- Rh5Eu2B4 in Fmmm: r2SCAN ΔE_hull 0.0 meV atom⁻¹, E_coh 5.83 eV/atom, electronic DOS g(EF) 0.46 per eV per atom, bare electronic specific heat coefficient γ 11.9 mJ/(mol K²), ρ 9.33 g/cc
- CaScAg4 in Cmmm: r2SCAN ΔE_hull 69 meV atom⁻¹, E_coh 3.15 eV/atom, electronic DOS g(EF) 0.54 per eV per atom, bare electronic specific heat coefficient γ 7.56 mJ/(mol K²), ρ 7.14 g/cc
- RuRh2Ge4 in C2/m: r2SCAN ΔE_hull 116 meV atom⁻¹, E_coh 5.01 eV/atom, electronic DOS g(EF) 0.41 per eV per atom, bare electronic specific heat coefficient γ 6.79 mJ/(mol K²), ρ 8.40 g/cc
- PuCuSrS4 in P2_1/m: r2SCAN ΔE_hull 40 meV atom⁻¹, E_coh 4.51 eV/atom, electronic DOS g(EF) 0.34 per eV per atom, bare electronic specific heat coefficient γ 5.67 mJ/(mol K²), ρ 5.82 g/cc, spin-orbit-corrected formation energy per atom -1.551 eV/atom
- CrCoMg14O16 in P4/mmm: r2SCAN+U ΔE_hull 58 meV atom⁻¹, electronic DOS g(EF) 0.04 per eV per atom, bare electronic specific heat coefficient γ 3.5 mJ/(mol K²), ρ 3.92 g/cc
- CaNi2RhGa4 in R-3m: r2SCAN ΔE_hull 80 meV atom⁻¹, E_coh 4.01 eV/atom, electronic DOS g(EF) 0.43 per eV per atom, bare electronic specific heat coefficient γ 8.00 mJ/(mol K²), ρ 6.87 g/cc
- AlMgLa2O6 in R-3: r2SCAN ΔE_hull 89 meV atom⁻¹, E_coh 6.28 eV/atom, electronic DOS g(EF) 0.37 per eV per atom, bare electronic specific heat coefficient γ 8.6 mJ/(mol K²), ρ 6.09 g/cc
- Nb6Ni7 in R-3m: r2SCAN ΔE_hull 17 meV atom⁻¹, E_coh 5.69 eV/atom, electronic DOS g(EF) 0.80 per eV per atom, bare electronic specific heat coefficient γ 24.6 mJ/(mol K²), ρ 9.02 g/cc
- Ga3La2Ge in P-6m2: r2SCAN ΔE_hull 15 meV atom⁻¹, E_coh 4.21 eV/atom, electronic DOS g(EF) 0.41 per eV per atom, bare electronic specific heat coefficient γ 5.82 mJ/(mol K²), ρ 6.58 g/cc
- Rh6Nb3Zr in P2_1/m: r2SCAN ΔE_hull 35 meV atom⁻¹, E_coh 6.33 eV/atom, electronic DOS g(EF) 0.68 per eV per atom, bare electronic specific heat coefficient γ 15.9 mJ/(mol K²), ρ 10.53 g/cc
- Ga12AgCa2 in P4/nbm: r2SCAN ΔE_hull 22 meV atom⁻¹, E_coh 3.00 eV/atom, electronic DOS g(EF) 0.22 per eV per atom, bare electronic specific heat coefficient γ 7.8 mJ/(mol K²), ρ 5.76 g/cc
- Y8P3SeS4 in R-3m: r2SCAN ΔE_hull 8 meV atom⁻¹, E_coh 5.74 eV/atom, electronic DOS g(EF) 0.29 per eV per atom, bare electronic specific heat coefficient γ 11.0 mJ/(mol K²), ρ 4.73 g/cc